DFT results

* CMoSe2Ta (P3m1, #156): HSE06+D3(BJ) bulk modulus K 97 GPa
* BiMg2S (R-3m, #166): AM05 bulk modulus K 53 GPa